1. graphite (C) in P63/mmc, sheet, 1 layer: LDA cleavage energy 0.15 J/m²